[r²SCAN] SrCa₂PbTe₃Se [Pm, no. 6]: mean distance from Te to its 6 nearest neighbours = 3.235 Å, mean distance from Se to its 6 nearest neighbours = 3.138 Å